{"formula": "Mg3Rh2Cu3 intermetallic", "sg": "Pmmm", "xc": "r²SCAN", "bare intraband plasma frequency ħω_p [eV]": 4.86, "smallest principal Drude plasma energy ħω_p [eV]": 3.39, "energy of the lowest-lying plasmon [eV]": 11.91, "−ε′/ε″ (633 nm)": 0.42, "total solar absorptance of an opaque surface [%]": 36, "visible light transmittance of a 10 nm film [%]": 28}
{"formula": "Na2NbSe3 (sodium niobium selenide)", "sg": "P-1", "xc": "r²SCAN", "E_above_hull [meV per atom]": 33, "cohesive energy [eV/atom]": 3.84, "ρ [g/cm³]": 4.59}
{"formula": "MgNiSnO4 (magnesium nickel tin oxide)", "sg": "Imma", "case": "at a temperature of 300 K", "xc": "r²SCAN+U", "κL along a in a single 100 nm grain [W m-1 K-1]": 9.1, "lattice thermal conductivity along the b axis within a single 100 nm grain [W m-1 K-1]": 13, "single-grain lattice thermal conductivity κl (c axis, 100 nm grain) [W m-1 K-1]": 9.0}
{"formula": "schafarzikite-type zinc antimonite", "case": "O_i", "xc": "r²SCAN with HSE06 band edges", "remark": "further charges may be stable", "no-phonon line energy for electron trapping by the defect in charge state +2 [eV]": 2.24, "E_rel (e⁻ capture at q = +2) [eV]": 0.89, "average vibrational quantum for electron capture by a centre of charge +2 [meV]": 51, "classical CC-diagram barrier to nonradiative electron trapping by a defect of charge +2 [eV]": 0.52, "luminescence peak if a centre of charge +2 captures an electron radiatively [eV]": 1.36, "emission bandwidth at room temperature for electron capture by a center of charge +2 [eV]": 0.58}
{"formula": "FrTlNiF6 (francium thallium nickel fluoride)", "sg": "Imma", "xc": "r²SCAN+U", "m*h,a [m₀]": 1.9}
{"formula": "Cu4Ge3O8", "sg": "R-3m", "case": "temperature: 600, doping: 21", "xc": "r²SCAN with spin-orbit coupling", "peak thermoelectric power factor (PF) for electrons at 600 K with a constant relaxation time of 10 fs [μW/(cm K²)]": 8.2, "(S²σ)_max for electron doping along the highest-PF axis (CRTA, τ = 10 fs, T = 600 K) [μW/(cm K²)]": 10.5, "m*_cond (p = 10²¹ cm⁻³, T = 600 K) [m₀]": 3.26, "power factor S²σ at optimal hole doping at 600 K for a relaxation time of 10 fs [μW/(cm K²)]": 39.3, "maximum p-type power factor along the best axis at 600 K (τ = 10 fs) [μW/(cm K²)]": 45.8}
{"formula": "Ta6VMo intermetallic", "sg": "I4/mmm", "xc": "r²SCAN", "bulk modulus B0 [GPa]": 199}
{"formula": "BiSc6Se5 (bismuth scandium selenide)", "sg": "C2/m", "xc": "r²SCAN", "PDOS(EF) of bismuth 6s orbitals per eV per atom of Bi": 0.005, "PDOS(EF) of bismuth 6p orbitals per eV per atom of Bi": 0.15, "PDOS(EF) of scandium 3d orbitals per eV per atom of Sc": 0.93, "PDOS(EF) of selenium 4p orbitals per eV per atom of Se": 0.054}
{"formula": "rhombohedral GST-124", "xc": "r²SCAN+rVV10", "E_f [eV/atom]": -0.1, "experiment": "formation enthalpy = -79.14 kJ/mol, or -0.1172 eV/atom (layered tetradymite-like, 298 K, silver-saturated, extrapolated from 455-505 K, EMF of galvanic cells)"}
{"formula": "Sc2Pd3In intermetallic", "sg": "P-3m1", "xc": "r²SCAN", "modulus of rigidity (G) [GPa]": 39.8, "Young's modulus E [GPa]": 108, "ν": 0.36, "ρ [g/cm³]": 8.25, "modulus of hydrostatic compression [GPa]": 127, "universal anisotropic index": 0.89}
{"formula": "CsK2In2AlSe6", "sg": "C2", "xc": "r²SCAN+rVV10", "signed distance to the hull of all other phases (positive above) [meV per atom]": 24}
{"formula": "Ag3InGa3", "sg": "P63/mmc", "xc": "r²SCAN", "imaginary dielectric function ε2 (interband only) at 3 eV": 6.8, "imaginary dielectric function ε2 (interband only) at 5 eV": 2.8}